First-principles data

SrFe₃(PO₄)₃ (Imma) by r²SCAN+U => highest phonon frequency 1166 cm-1, highest longitudinal phonon frequency at gamma 1159 cm-1, mean phonon frequency 463 cm-1, Debye temperature of the mean phonon frequency 889 K, widest phonon gap 230 cm-1, zero point energy 86.1 meV/atom